Formula & Symmetry & Theory & Result \\
\hline
Mo1 Re1 S6 Ti1 & P3m1 & rVV10 & cell volume V 167.9 Å³; number of formula units Z 1 \\
Ti4CoCu3 & I4mm & PBEsol & cell volume V 216.9 Å³; number of formula units Z 2 \\
Ag2 F6 K2 Pb1 & C2/m & r2SCAN & cell volume V 407.2 Å³; number of formula units Z 2 \\
Ba1 Co4 O8 & R$\bar{3}$m & HSE06 & cell volume V (hexagonal axes, Z = 3) 508.2 Å³ \\
Cr3 Ge2 Mo3 & Pmm2 & r2SCAN & cell volume V (Z = 1) 112.6 Å³ \\
Cu2 Mo1 Se4 & I$\bar{4}$2m & r2SCAN+rVV10 & cell volume V (14 atoms) 324.8 Å³ \\
Ge2 Hf1 O8 Si1 & P3 & SevenNet-0 (machine-learned potential) & cell volume V (Z = 1) 241.1 Å³; volume per atom 20.09 Å³ \\
As1 Ge1 Mg1 P1 & R3m & r2SCAN & cell volume V (hexagonal axes, Z = 3) 286.9 Å³; volume per atom 23.91 Å³ \\